Calculated properties

r2SCAN shifted to the HSE06 gap predicts that InY₃O₆ (Cmc2₁, orthorhombic) has a n_a(589 nm) of 1.97, a refractive index for 589 nm light polarised parallel to the b-axis of 2.00 and a RI at 589 nm (along c) of 2.05.

r2SCAN+rVV10 shifted to the HSE06 gap predicts that In₂Se₅ (I4/m, tetragonal) has an ordinary index n_o at 589 nm (E ⊥ c) of 4.29 and a RI at 589 nm (along c) of 3.08.

r2SCAN+rVV10 shifted to the HSE06 gap predicts that Tl5Nb2S4Cl9 (Immm) has a n_a(589 nm) of 2.34, a refractive index for 589 nm light polarised parallel to the b-axis of 2.32 and a RI at 589 nm (along c) of 2.52.

r2SCAN+rVV10 shifted to the HSE06 gap gives Ag₂KCl₃ (Cmcm, orthorhombic) a n_a(589 nm) of 1.76, a refractive index for 589 nm light polarised parallel to the b-axis of 1.83 and a RI at 589 nm (along c) of 1.78.

r2SCAN+rVV10 shifted to the HSE06 gap predicts that RbPbPS4 (Pnma) has a n_a(589 nm) of 2.38, a refractive index for 589 nm light polarised parallel to the b-axis of 2.42 and a RI at 589 nm (along c) of 2.50.

r2SCAN+U shifted to the HSE06 gap gives MnFeSi2O6 (C2/c) a 589 nm refractive index along an indicatrix axis inclined at 14° to a of 1.74, a refractive index for 589 nm light polarised parallel to the b-axis of 1.75 and a RI at 589 nm (33° from the c axis) of 1.78.

r2SCAN+U shifted to the HSE06 gap gives CrAsO4 (Cmmm) a n_a(589 nm) of 2.17, a refractive index for 589 nm light polarised parallel to the b-axis of 2.06 and a RI at 589 nm (along c) of 2.23.

r2SCAN+rVV10 shifted to the HSE06 gap predicts that GaSF (Pmn2₁, orthorhombic) has a n_a(589 nm) of 2.12, a refractive index for 589 nm light polarised parallel to the b-axis of 1.91 and a RI at 589 nm (along c) of 2.01.

r2SCAN shifted to the HSE06 gap gives ZnSiAsP (Cc, monoclinic) a 589 nm refractive index along an indicatrix axis inclined at 17° to a of 3.46, a refractive index for 589 nm light polarised parallel to the b-axis of 3.47 and a RI at 589 nm (19° from the c axis) of 3.51.

r2SCAN shifted to the HSE06 gap gives TaEu₂LaO₆ (C2/m, monoclinic) a RI at 589 nm (13° from the c axis) of 2.42, a refractive index for 589 nm light polarised parallel to the b-axis of 2.46 and a 589 nm refractive index along an indicatrix axis inclined at 20° to a of 2.50.

r2SCAN+U shifted to the HSE06 gap predicts that double perovskite IrFeCa₂O₆ has a RI at 589 nm (21° from the c axis) of 1.45, a 589 nm refractive index along an indicatrix axis inclined at 19° to a of 1.58 and a real part of the refractive index at 589 nm with the electric field 15° off the b axis of 2.26.

r2SCAN+rVV10 shifted to the HSE06 gap gives LuSbI₆ (C2, monoclinic) a refractive index at 589 nm normal to the ab plane of 2.57, a refractive index for 589 nm light polarised parallel to the b-axis of 2.69 and a n_a(589 nm) of 2.69.